Calculations on monoclinic vanadium(IV) telluride (C2/m) with r2SCAN+D4 yield a density of 6.47 g/cm³, an energy above competing phases of 94 meV/atom and a states at Fermi level of 0.53 per eV per atom.
Calculations on L12 scandium trialuminide with r2SCAN yield a density of 3.06 g/cm³, an energy above competing phases of -83 meV/atom, a cohesive energy of 4.18 eV/atom and a states at Fermi level of 0.30 per eV per atom. Experimentally, it has a density of 3.032 g/cm³ (X-ray density).
With r2SCAN, we obtain for CuHgInTe3 (C2221) a density of 6.60 g/cm³, an energy above competing phases of 2 meV/atom and a cohesive energy of 2.57 eV/atom.
Calculations on V2MnCo3Si2 (Pn-3m) with r2SCAN yield a density of 7.29 g/cm³, a cohesive energy of 4.96 eV/atom and a states at Fermi level of 0.523 per eV per atom.
Calculations on Cr3Si-type Mo3Sn with r2SCAN yield a density of 10.18 g/cm³, a mean distance to the nearest neighbour of 2.625 Å, a lattice constant a of 5.099 Å and a mean distance from the Mo site to its 14 nearest neighbours of 2.963 Å. In experiments on Mo3Sn (Pm-3n), a = 5.094 Å (A15).
Calculations on W2GaC (P63/mmc) with r2SCAN yield a density of 14.04 g/cm³, a mean distance to the nearest neighbour of 2.277 Å, a lattice constant a of 3.064 Å, a lattice constant c of 13.07 Å and a mean distance from the W site to its 3 nearest neighbours of 2.122 Å.
With optB86b-vdW, we obtain for KPt2S3 (R-3m) a density of 6.39 g/cm³ and an energy above competing phases of -33 meV/atom. Measurements on KPt2S3 (phase not stated) find a density of 6.44 g/cm³ (288 K).
Calculations on BiTe (bismuth monotelluride) (R3m) with r2SCAN+rVV10 yield a density of 8.10 g/cm³, an energy above competing phases of 51 meV/atom, a cohesive energy of 2.70 eV/atom and a states at Fermi level of 0.44 per eV per atom. In the lab, BiTe (tsumoite, P-3m1) shows a density of 8.16 g/cm³ (measured specific gravity).
Calculations on In16Zn14.7Sn10.2O59.1 glass with r2SCAN+rVV10 (remark: a learned potential made the glass) yield a density of 6.46 g/cm³.
Calculations on Co4CuC4 (P-3m1) with r2SCAN yield a density of 6.24 g/cm³, an energy above competing phases of 26 meV/atom, a cohesive energy of 5.89 eV/atom and a states at Fermi level of 0.32 per eV per atom.
Calculations on Mg2Ti3C2O3 (R-3m) with r2SCAN yield a density of 4.47 g/cm³, an energy above competing phases of 14 meV/atom, a cohesive energy of 6.29 eV/atom and a states at Fermi level of 0.20 per eV per atom.
Calculations on SnZrSi2O7 (C2) with HSE06 yield a density of 4.455 g/cm³, a mean distance to the nearest neighbour of 1.724 Å, a lattice constant a of 7.017 Å, a lattice constant b of 8.762 Å, a lattice constant c of 4.664 Å and a β of the conventional cell of 100.6 °.